DFT results

According to r2SCAN+rVV10 and r2SCAN, WSeS in P-6m2, #187 has a maximum longitudinal piezoelectric coefficient e33* of 0.00 C/m2, a maximum longitudinal piezoelectric strain constant of 0.0 pC/N, a maximum shear piezoelectric charge constant of 0.0 pC/N, a magnitude of the hydrostatic piezoelectric coefficient dh of 0.0 pC/N, a piezoelectric voltage constant g33 maximized over crystal orientation of 0.1 mV m/N and a highest thickness coupling coefficient k_t² of 0.0 %.
At the DFT (r2SCAN) level, Mg2InGa3 in C2/c shows a lightness (L*) of 95, a color coordinate a* of 0.00, a b* of 0.00 and a C* value in CIELAB color space of 0.00.
At the r2SCAN with spin–orbit coupling level, Cu2Al2Se3S in C2 shows a valence-band spin splitting of 3 meV, a valence-band spin-splitting constant of 0.12 eV Å, a spin splitting of the conduction band of 0.00 meV and a conduction-band spin-splitting coefficient α of 0.06 eV Å.
According to DFT (r2SCAN), CuZrNS in R-3m, #166 has an average volume of copper atoms by Bader partitioning of 11.7 Å³, an average volume of zirconium atoms by Bader partitioning of 11.5 Å³, an average volume of nitrogen atoms by Bader partitioning of 13.5 Å³ and an average volume of sulfur atoms by Bader partitioning of 20.2 Å³.
According to r2SCAN with HSE06 band edges, a vacant oxygen site in La₂OSeF₂ in R-3m, #166 (remark: further charges may be stable) has an E(1-/2-) - E_VBM of 3.48 eV and an E_CBM - E(1-/2-) of 0.28 eV.
At the DFT (r2SCAN) level, Na₂Tm₂B₂TeO₁₀ in P2₁/c, #14 shows an average QTAIM charge of Na of 0.89 e, an average QTAIM charge of Tm of 2.26 e, an average QTAIM charge of B of 2.41 e, an average QTAIM charge of Te of 3.43 e and an average QTAIM charge of O of -1.46 e.
According to DFT (r2SCAN), Hf2Rh3 in C2/m has a bare Drude plasma energy of 3.18 eV, a lowest principal unscreened plasma frequency of 2.89 eV, a lowest plasmon energy of 10.77 eV, a fraction of incident sunlight absorbed by an opaque specimen of 45 %, a luminous transmittance T_lum for a 10 nm thin film of 23 % and a width of the energy range where the principal components of Re ε differ in sign of 0.00 eV.
At the DFT (r2SCAN) level, Li₄RuPdGa₂ in P-4m2, #115 shows a width of the energy range where the principal components of Re ε differ in sign of 0.00 eV and a mean imaginary dielectric constant ε₂ due to interband transitions at wavelengths of 800 to 2500 nm of 43.